Calculated properties

At the DFT (PBEsol) level, Zn₃Hg₂S₄Se (Cm) shows a unit-cell volume of 440.9 Å³ and a number of atoms in the cell of 20.

At the DFT (PBE) level, NiErP (P6₃/mmc) shows a unit cell volume (12 atoms) of 198.1 Å³.

At the r2SCAN meta-GGA level, Fe3Pd4 (I4/mmm) shows a cell volume V of 196.0 Å³, a number of formula units Z of 2 and a volume per atom of 14.00 Å³.

At the PBE+D3(BJ) level, Pt₂VSe₆ (P3̄m1) shows a volume of the conventional unit cell of 180.3 Å³ and a number of atoms in the cell of 9.

According to DFT (PBEsol), MgZnHg2SeTe3 (Amm2) has a unit cell volume (32 atoms) of 985.3 Å³.

At the r2SCAN meta-GGA level, ZrPtCu4 (F-43m) shows a cell volume V of 321.8 Å³ and a number of atoms in the cell of 24.

According to r2SCAN meta-GGA, MgBi₂O₅ (Pbca) has a unit cell volume of 893.4 Å³, a number of atoms in the cell of 64 and a volume per atom of 13.96 Å³.

According to r²SCAN+rVV10+SOC, Pb3Bi2Se6 (R-3m) has a volume of the unit cell (hexagonal axes) of 950.8 Å³, a number of formula units Z of 3 and a volume per atom of 28.81 Å³.

According to r2SCAN meta-GGA, Tl₂Zn (I4/mcm) (remark: doubtful: it relaxed to a cell whose proportions differ from the given one's by over 8%) has a unit cell volume (12 atoms) of 303.4 Å³ and a volume per atom of 25.28 Å³.

According to r2SCAN meta-GGA, MgBeSi2P4 (I-4) has a unit cell volume of 300.2 Å³, a number of atoms in the cell of 16 and a volume per atom of 18.76 Å³.

According to MACE-MPA-0+D3(BJ) (machine-learned potential), hexagonal-diamond Ge has a cell volume (4 atoms) of 91.92 Å³.

At the r2SCAN meta-GGA level, Cu₂Y (Imma) shows a cell volume of 211.8 Å³, a number of formula units Z of 4 and a volume per atom of 17.65 Å³.

At the DFT (PBE) level, NiPtCo₂Si₄ (Pm) shows a cell volume (Z = 1) of 103.1 Å³.

According to TM, B8 AlP has a unit cell volume of 62.55 Å³ and a number of atoms in the cell of 4.

According to LAK, Pb₃SnCs₄Br₁₂ (Im3̄m) has a unit cell volume of 1688 Å³ and a number of atoms in the cell of 40.

At the PET-OMat-S (machine-learned potential) level, AgMn₂Hf₃ (P4/mmm) shows a volume of the conventional unit cell of 103.5 Å³ and a number of formula units Z of 1.